* HfO$_2$(11$\bar{1}$) (P2$_1$/c) on a TiN(100) (Fm$\bar{3}$m) substrate: r2SCAN+rVV10 (remark: this method missed its lab check) out-of-plane static permittivity of the film's bulk crystal 16.7, bulk high-frequency dielectric constant of the film material along the film normal 4.52
* HfO$_2$(10$\bar{1}$) (P2$_1$/c) on a NiSi(011) (Pnma) substrate: r2SCAN+rVV10 (remark: this method missed its lab check) out-of-plane static permittivity of the film's bulk crystal 16.1, bulk high-frequency dielectric constant of the film material along the film normal 4.43